Computed values

When AgCuO$_{2}$ (C2/m) is calculated with r2SCAN+rVV10, the magnetic moment is 0.00 μB/formula unit.
When MnCo$_{5}$Zn$_{6}$ (Cmmm) is calculated with optPBE-vdW (remark: another spin order may be lower), the magnetic moment is 5.51 μB/formula unit.
We ran PBEsol on NiFe (R$\bar{3}$m) and found that its magnetic moment is 3.09 μB/formula unit.
When La$_{6}$Ni$_{3}$Ag (P2$_{1}$/m) is calculated with r2SCAN, the magnetic moment is 0.53 μB/formula unit.